* Al4 Au1 Ca4 Ge4 Pd3 (R3m): PET-MAD-S 1.6 (machine-learned potential) C44 28.84 GPa, maximum phonon frequency at Γ (simulation cell) 350.9 1/cm, E_mix (ref. CaPdAlGe and CaAuAlGe, both R3m) -2.998 meV/atom, Voigt-Reuss-Hill Poisson ratio ν_VRH 0.289, isotropic aggregate VP 4.603 km/s, transverse wave speed cT in a polycrystalline solid 2.506 km/s
* Sr-Au-Ga compound Sr2AuGa (P21/m): r²SCAN C11 57.0 GPa, C12 33.4 GPa, C13 20.1 GPa, C22 54.9 GPa, C23 30.5 GPa, C33 50.6 GPa
* potassium vanadium nitride KVN2 (Fd-3m): HSE06 calculated energy gap 1.3 eV
* Mn1 O6 Te1 Zn2 (C2/c), T = 300 K: r2SCAN+U intragranular κ_lat along the a axis (grain size 100 nm) 3.2 W/mK, phonon thermal conductivity in the b direction inside one 100 nm grain 4.7 W/mK, c-axis lattice thermal conductivity of a single 100 nm grain 5.7 W/mK
* SOI2 (P21/m): rev-vdW-DF2 calculated energy gap 1.0 eV
* Y5Pd2In4 (Pbam): r²SCAN Vzz(Pd) 12.6 ×10²¹ V/m², ηQ(Pd) 0.42, modulus of the palladium nuclear quadrupole coupling e²Qq/h 202 MHz, highest zero-field quadrupole resonance frequency of the Pd nuclei 58.6 MHz
* FrRb4Au5 (P4/mmm): r2SCAN shifted to the HSE06 gap + SOC calculated offset of the absorption onset above the band gap 1.11 eV, direct-transition absorption onset at α = 10 × 10⁴ cm⁻¹ 2.08 eV, α at 589 nm (direct transitions only) 11 per μm, theoretical maximum power conversion efficiency of a 0.5 μm thick solar cell from direct absorption 4.0 %
* orthorhombic MgGeN2 (Pna21), holes: r2SCAN + SOC maximum power factor per unit relaxation time (PF/τ) at 300 K 10 ×10¹⁰ W/(m K² s), maximum power factor per unit relaxation time (PF/τ) at 600 K 25 ×10¹⁰ W/(m K² s), maximum power factor per unit relaxation time (PF/τ) at 900 K 33 ×10¹⁰ W/(m K² s)